Computed values

When gallium(III) phosphide is calculated with PBEsol, the unit cell volume is 165.0 Å³, the number of atoms in the cell is 8 and the volume per atom is 20.63 Å³.
When CdFeRh4Al2 (P4/mmm) is calculated with PBEsol, the volume of the unit cell (8 atoms) is 110.7 Å³.
We ran r²SCAN+rVV10 on Bi8W7S14 (P3) and found that its unit-cell volume is 722.1 Å³ and its number of atoms in the cell is 29.
We ran MACE-MPA-0 (machine-learned potential) on Ir3Zn (P4/mmm) and found that its cell volume V is 57.46 Å³ and its number of formula units Z is 1.
We ran PBEsol on KAgCdSe2 (P2/c) and found that its cell volume is 279.9 Å³ and its number of atoms in the cell is 10.
When ZnGePSb (Cc) is calculated with CAM-B3LYP, the volume of the conventional unit cell (Z = 4) is 384.3 Å³.
We ran HSE06 on ScAuSnS4 (Imma) and found that its unit cell volume is 612.9 Å³ and its number of atoms in the cell is 28.
When CuCdGaTe3 (Cm) is calculated with PBEsol, the unit-cell volume is 348.8 Å³, the number of formula units Z is 2 and the volume per atom is 29.06 Å³.
We ran PET-OMat-S (machine-learned potential) on beta-Sn3N4 (P63/m) and found that its cell volume (Z = 2) is 240.0 Å³.
We ran rev-vdW-DF2 on TaMo2Se6 (Cm) and found that its unit cell volume (Z = 2) is 374.0 Å³ and its volume per atom is 20.78 Å³.
We ran AM05 on Sc2Si3Ge (R-3m) and found that its conventional cell volume (hexagonal axes) is 289.3 Å³ and its number of formula units Z is 3.
When BaMo2As2 (I4/mmm) is calculated with MACE-MPA-0 (machine-learned potential), the volume of the unit cell is 221.8 Å³ and the number of atoms in the cell is 10.